Calculated properties

Within DFT (r2SCAN), Ir2Zn3Sn5 (P-3, no. 147) is found to have a unit-cell volume of 1696 Å³ and a number of atoms in the cell of 80. fluorite-type SnO2 (Fm-3m, no. 225) was studied in DFT-PBEsol, where its unit-cell volume equals 130.6 Å³, its number of formula units Z equals 4 and its volume per atom equals 10.89 Å³. B3 ZnO was studied in hybrid DFT (HSE06), where its unit-cell volume equals 95.45 Å³ and its number of formula units Z equals 4. Within GFN1-xTB (tight binding), In8P5As2Sb (R3m, no. 160) is found to have a unit-cell volume (hexagonal axes) of 1331 Å³, a number of atoms in the cell of 48 and a volume per atom of 27.73 Å³. Within DFT-PBEsol, HfZrO4 (Pc, no. 7) is found to have a unit-cell volume (12 atoms) of 138.3 Å³ and a volume per atom of 11.52 Å³. Zn3HgSSe3 (Pm, no. 6) was studied in DFT (LDA), where its unit-cell volume (8 atoms) equals 183.3 Å³. K3NaZr2O6 (C2/m, no. 12) was studied in DFT (r2SCAN), where its unit-cell volume equals 349.4 Å³ and its number of atoms in the cell equals 24. Fe3Cl8 (C2, no. 5) was studied in DFT (r2SCAN), where its unit-cell volume (22 atoms) equals 537.5 Å³ and its volume per atom equals 24.43 Å³. Within PBE0, Cs2ZrF6 (P-3m1) is found to have a unit-cell volume (Z = 1) of 184.8 Å³. Within DFT (r2SCAN), In2GaSb3 (P3m1, no. 156) is found to have a unit-cell volume (Z = 1) of 197.1 Å³. RbKTe3 (Pmmn, no. 59) was studied in DFT (r2SCAN), where its unit-cell volume (10 atoms) equals 387.4 Å³. Within DFT-PBEsol, TbPtAs (F-43m, no. 216) is found to have a unit-cell volume (Z = 4) of 255.3 Å³. Ni2GeSi (P21/m) was studied in MACE-MPA-0 (machine-learned potential), where its unit-cell volume equals 103.1 Å³ and its number of formula units Z equals 2. CdZnSSe (P3m1, no. 156) was studied in DFT-PBE, where its unit-cell volume equals 99.35 Å³ and its number of formula units Z equals 1. Within RPBE, CrZrF6 (Fm-3m, no. 225) is found to have a unit-cell volume of 578.4 Å³ and a number of atoms in the cell of 32. Within rSCAN, RbYS2 (R3m, no. 160) is found to have a unit-cell volume (hexagonal axes, 12 atoms) of 328.8 Å³. Within DFT (r2SCAN), BaAuSn (P-6m2, no. 187) (remark: doubtful: it relaxed to a cell whose proportions differ from the given one's by over 8%) is found to have a unit-cell volume of 94.68 Å³, a number of formula units Z of 1 and a volume per atom of 31.56 Å³. MgZrO3 (R-3, no. 148) was studied in DFT-PBEsol, where its unit-cell volume (hexagonal axes) equals 346.1 Å³ and its number of atoms in the cell equals 30. Y3PdNiCuGa3 (P-6, no. 174) was studied in SevenNet-0 (machine-learned potential) (remark: doubtful: it relaxed to a cell whose proportions differ from the given one's by over 8%), where its unit-cell volume equals 171.6 Å³ and its number of formula units Z equals 1. Within optB88-vdW, stannite Cu2HgGeS4 (I-42m, no. 121) is found to have a unit-cell volume (Z = 2) of 328.5 Å³ and a volume per atom of 20.53 Å³. Within DFT-PBE, Au2AgSn2 (I41/amd) is found to have a unit-cell volume of 464.0 Å³, a number of atoms in the cell of 20 and a volume per atom of 23.20 Å³. Within DFT (r2SCAN), Zn2Ti5O12 (C2/m, no. 12) is found to have a unit-cell volume of 867.9 Å³ and a number of formula units Z of 4. Within r2SCAN+rVV10, LiZnInN2 (P-4m2, no. 115) is found to have a unit-cell volume of 59.35 Å³ and a number of formula units Z of 1. Within DFT (r2SCAN), Th4Ir3 (I-43d, no. 220) is found to have a unit-cell volume of 706.7 Å³ and a number of formula units Z of 4.